Computed values

Calculations on zinc metasilicate (Pnma) with rigid-ion Morse (force field) yield a unit cell volume of 171.3 Å³, a number of formula units Z of 4 and a volume per atom of 8.563 Å³.
Calculations on MgCl2 (P42/mnm) with PBEsol yield a unit cell volume of 129.7 Å³ and a number of formula units Z of 2.
Calculations on Y₃Sc₅O₄ (C2) with r2SCAN+D3(BJ)-ATM yield a unit cell volume of 411.9 Å³, a number of formula units Z of 2 and a volume per atom of 17.16 Å³.
Calculations on ordered HgTe₀.₅S₀.₅ (R3̄m) with PBE yield a unit cell volume (hexagonal axes) of 303.8 Å³ and a number of atoms in the cell of 12.
Calculations on InSb2S4I (C2/m) with r2SCAN+rVV10 yield a unit cell volume of 837.4 Å³ and a number of formula units Z of 4.
With r²SCAN, we obtain for CsScSn (P4/nmm) a unit cell volume of 237.3 Å³ and a number of atoms in the cell of 6.
With LDA, we obtain for TaMo (Fd3̄m) a unit cell volume (16 atoms) of 255.1 Å³.
With r²SCAN, we obtain for Pd₄In₃Sn₃ (P3m1) a unit cell volume of 213.4 Å³, a number of formula units Z of 1 and a volume per atom of 21.34 Å³.
With PET-MAD-S 1.6 (machine-learned potential), we obtain for potassium thiogallate (I4/mcm) a unit cell volume of 371.2 Å³, a number of atoms in the cell of 16 and a volume per atom of 23.20 Å³.
Calculations on Cu₆TaNbSe₈ (P4̄2m) with PET-OMAD-S (machine-learned potential) yield a unit cell volume of 349.4 Å³ and a number of formula units Z of 1.
Calculations on YCoMnF₇ (P2₁2₁2₁) with r2SCAN+U yield a unit cell volume of 501.2 Å³, a number of atoms in the cell of 40 and a volume per atom of 12.53 Å³.
Calculations on TiTaAl₂ (P2/m) with HISS yield a unit cell volume (4 atoms) of 67.26 Å³.
With r2SCAN+rVV10, we obtain for K₂Zn₂₁Se₂₂ (P4̄m2) a unit cell volume (Z = 1) of 1027 Å³.
Calculations on Pd₅InSb (P4/mmm) with PBEsol yield a unit cell volume of 118.4 Å³ and a number of atoms in the cell of 7.
With PET-OMat-S (machine-learned potential), we obtain for V₃Mo₃Ni₂ (R32) a unit cell volume (hexagonal axes) of 327.1 Å³ and a number of atoms in the cell of 24.
With PET-OMAD-S (machine-learned potential), we obtain for ordered In₀.₇₅Ga₀.₂₅P₀.₂₅As₀.₇₅ (P3m1) a unit cell volume (8 atoms) of 209.3 Å³ and a volume per atom of 26.16 Å³.